Calculated properties

Crystal	Symmetry	Case	Functional	Remark	Result	experimental value
C14H32N2O8P2	P-1, no. 2	-	r2SCAN+rVV10	-	elastic constant (C24) 0.0 GPa; elastic constant (C25) 0.7 GPa; elastic constant (C26) 3.4 GPa; elastic constant (C34) 1.3 GPa; elastic constant (C35) 1.5 GPa; elastic constant (C36) -0.4 GPa	-
demicheleite-(Br) (BiSBr)	-	Br-site Se, substituted fraction x = 1/8	rev-vdW-DF2	-	net spin moment of the cell 0.998 μB; largest spin moment on one atom 0.419 μB	-
PtSc7Br12	R-3, no. 148	-	r2SCAN+rVV10	-	net spin moment (with spin-orbit coupling) 1.00 μB per formula unit	-
Cd2SnGeN4	I-4, no. 82	-	HSE06 hybrid DFT	without LO-TO splitting	highest zone-center phonon frequency 752 cm⁻¹	-
Ba3Sn2Ge4	C2/m, no. 12	-	r2SCAN meta-GGA	-	field gradient Vzz (Sn) -13.0 ×10²¹ V/m²; field gradient's asymmetry (Sn) 0.20	-
ReSe2Cl12	Fdd2, no. 43	-	r2SCAN+rVV10	-	net magnetic moment 0.00 μB per atom	-
UCr6P4	P-6m2, no. 187	-	r2SCAN meta-GGA	-	band centre from the Fermi level (filled shells, P 3p) -4.62 eV	-
Na3In(PO4)2	C2/m, no. 12	-	HSE06 hybrid DFT	-	calculated least direct gap 5.68 eV; calculated band gap with spin-orbit coupling 5.37 eV	-
E-phase TiNiSi	-	mobile electrons	HSE06 with spin–orbit coupling	-	highest power factor over relaxation time (300 K) 2.9 ×10¹⁰ W/(m K² s); highest power factor over relaxation time (600 K) 10 ×10¹⁰ W/(m K² s); highest power factor over relaxation time (900 K) 16 ×10¹⁰ W/(m K² s)	-
Sr4ZnTi3O12	Im-3m	-	r2SCAN meta-GGA	metallic, and in good metals electrons carry most of the heat	bulk over shear modulus 1.76; longitudinal sound speed 7.30 km/s; transverse sound speed 4.15 km/s; mean sound speed 4.62 km/s; Debye temperature 600 K; minimum lattice thermal conductivity 1.7 W/(m K)	-
Na2Tl3InBr6	C2/m, no. 12	-	r2SCAN+rVV10 shifted to the HSE06 gap	-	calculated onset above band gap 0.14 eV; onset of direct absorption at 10 per μm 3.46 eV; direct absorption at 589 nm 0.00 per μm; efficiency of an ideal solar cell 0.5 μm thick by direct absorption 10.8 %	-
pyrochlore La2Ce2O7	-	-	r2SCAN meta-GGA	-	electron density of states mass 37 m_e; effective density of conduction states at 300 K 5.6e+21 per cm³; distance to the next conduction band 0.00 eV; hole mass 4.4 m_e; hole density of states mass 12 m_e; effective density of valence states at 300 K 1.1e+21 per cm³	-
spinel Yb2CdSe4	-	-	r2SCAN+rVV10	-	band centre from the Fermi level (filled shells, Se 4p) -1.73 eV	-
NbPt6Al	P4/mmm, no. 123	-	r2SCAN meta-GGA	-	field gradient Vzz (Nb) 1.49 ×10²¹ V/m²; field gradient's asymmetry (Nb) 0.00; quadrupole coupling size (Nb) 11.5 MHz; highest NQR line (Nb) 1.92 MHz; field gradient Vzz (Al) 0.10 ×10²¹ V/m²; field gradient's asymmetry (Al) 0.00	-
Mn3Sn	Pm-3n, no. 223	-	r2SCAN meta-GGA	-	mean Bader basin volume (Mn) 14.5 Å³; mean Bader basin volume (Sn) 23.5 Å³	-
Ca2PtSnO6	P2_1/c, no. 14	Pt vacancy	r2SCAN with HSE06 band edges	further charges may be stable	transition level above valence band (+2/0) 0.26 eV; transition level below conduction band (+2/0) 2.49 eV; transition level above valence band (0/-3) 0.84 eV; transition level below conduction band (0/-3) 1.92 eV; transition level above valence band (-3/-4) 1.14 eV; transition level below conduction band (-3/-4) 1.62 eV	-
RbPm2F7	Cmmm	-	HSE06 hybrid DFT	4f levels left out	calculated band gap 8.36 eV	-
L12 Pd3Cu	-	-	r2SCAN meta-GGA	-	lowest optical phonon at the zone centre (negative if imaginary) 147.0 cm⁻¹; electron-phonon coupling constant λ 0.301; electrons' mean free path at 300 K 17.28 nm	-
Sn3W(PO4)6	R3	at 300 K	r2SCAN meta-GGA	-	isochoric heat capacity 1.93 MJ/(m³ K)	-
Li4IClBr2	I-4, no. 82	-	SevenNet-l3i5 (machine-learned potential)	-	volume 26.3 Å³ per atom	-
C12H12Br2N2Zn	P-1, no. 2	-	r2SCAN+rVV10	-	energy above hull 161 meV/atom; cohesive energy 4.80 eV/atom; density 2.05 g/cm³	-
R-3m CuCrO2(1-102) on Fd-3m Si(100)	-	-	r2SCAN+rVV10 with HSE06 band edges	-	valence offset (film less substrate) -1.31 eV; conduction offset (film less substrate) 0.84 eV	-
Ba2As2O7	P-1	-	HSE06 hybrid DFT	-	electronic permittivity 2.89; refractive index 1.70; birefringence 0.035; reflectance below the gap 0.067; electronic polarisability 16.9 Å³ per formula unit	-
(001)-oriented Ba4WN4Cl2 surface	P2_1/m, no. 11	Ba termination above Cl, from the bulk band edges	HSE06 hybrid DFT	-	surface ionization energy 3.36 eV	-
C30H22Cl4CuN8O4	P-1, no. 2	-	HSE06 hybrid DFT	-	calculated band gap 2.57 eV	-
amorphous Hf2Si2O5N2	-	Mo on Hf's site, mean over sites	HSE06 hybrid DFT	this method missed its lab check in oxides; a learned potential made the glass	vertical level above valence band (charge 0 to -1) 3.86 eV; vertical level below conduction band (charge 0 to -1) 0.54 eV; vertical level above valence band (charge -1 to 0) 1.67 eV; vertical level below conduction band (charge -1 to 0) 2.71 eV	-
SrBi	P4/mmm, no. 123	-	r2SCAN+rVV10	-	reflectance (450 nm) 25 %; reflectance (550 nm) 48 %; reflectance (633 nm) 52 %; reflectance (650 nm) 52 %	-
PdPt5Te12	C2/m, no. 12	-	r2SCAN+rVV10	-	volume 26.2 Å³ per atom	-
Y4RuIn2	C2/m, no. 12	-	r2SCAN meta-GGA	-	width of hyperbolic range 0.00 eV; mean interband ε2 from 800 to 2500 nm 33	-
BaO	F-43m, no. 216	-	r2SCAN+D3(BJ)-ATM	-	static dielectric constant 9.1	BaO (rocksalt, Fm-3m): static permittivity 34
InGe2	I4/mmm, no. 139	-	HSE06 hybrid DFT	doubtful: it relaxed to a cell whose proportions differ from the given one's by over 8%	volume 21.3 Å³ per atom	-
La2MnC2	C2/m, no. 12	-	r2SCAN meta-GGA	-	plasma frequency 1.54 eV; rms Fermi velocity 2.24 ×10⁵ m/s; resistivity times mean free path 50.9 ×10⁻¹⁶ Ω m²; lowest plasma frequency 0.87 eV; highest plasma frequency 1.96 eV; resistivity times mean free path along best axis 32.5 ×10⁻¹⁶ Ω m²	-